Simulation summary

At the r²SCAN level, In3PtIr2Mg3 (space group No. 189) shows an unscreened free-carrier plasma energy ħω_p of 4.59 eV, a lowest of the three principal unscreened plasma energies of 3.90 eV, a lowest-energy plasmon of 12.90 eV, a localized surface plasmon resonance quality factor −ε1/ε2 at 633 nm of 0.32, a solar absorptivity of the opaque material of 39 % and a fraction of daylight transmitted by a 10-nm-thick film of 36 %.
According to HSE06 with spin–orbit coupling, SnLa3O6 (space group No. 36) has an intrinsic σ/τ at 300 K of 35 ×10¹⁸ per Ω m s, an intrinsic σ/τ at 600 K of 41 ×10¹⁸ per Ω m s and an intrinsic σ/τ at 900 K of 42 ×10¹⁸ per Ω m s.
At the r2SCAN+rVV10 level, C18H12Br2 (space group No. 14) shows an energy spacing of the two uppermost valence bands of 0.00 eV.
According to r2SCAN+rVV10 and r2SCAN, Mo2HfO8 (space group No. 164) has a Fröhlich coupling constant α for electrons of 2.71, an e⁻ polaron binding energy of 188 meV, a m*_pol (electron) of 2.1 m0, a Fröhlich coupling constant α for holes of 4.84, a hole-polaron binding energy Eb of 351 meV and an effective longitudinal optical phonon frequency of 68 meV.
According to r²SCAN, Zr3GeSi (space group No. 65) has a net magnetic moment μ of 0.00 μ_B/atom.
At the r²SCAN level, SnAg5Mg6 (space group No. 71) shows an electronic DOS at the Fermi energy of 0.26 per eV per atom.
At the GGA-PBEsol level, wurtzite MgSe (+0.75% [1-100] uniaxial strain) shows a lowest zone-center optical phonon frequency (negative if imaginary) of 54.00 cm-1.
According to r2SCAN+D3(BJ), MgSrBaB2O6 (space group No. 8) has a lowest zone-center optical phonon frequency (negative if imaginary) of 87.18 cm-1, a mean high-frequency relative permittivity of 3.151 and an isotropically averaged refractive index n(λ → ∞) of 1.775.